{"compound": "Y4Co4InGa", "space_group": "P4/m", "method": "r2SCAN", "remark": "doubtful: it relaxed to a cell whose proportions differ from the given one's by over 8%", "net magnetic moment μ [Bohr magnetons per atom]": 0.41}